r2SCAN shifted to the HSE06 gap run on Cu2SiSe3 (space group Cc) finished: refractive index at long wavelengths = 2.99, electronic permittivity = 8.93, refractive index at 589 nm = 3.48, birefringence at long wavelengths = 0.133, birefringence at 589 nm = 0.373, onset of direct absorption at 1 per μm = 1.48 eV
r2SCAN run on hexagonal SnNbS2 (space group P6_3/mmc), neutral Nb vacancy (V_Nb), Nb-rich finished: formation energy = 4.92 eV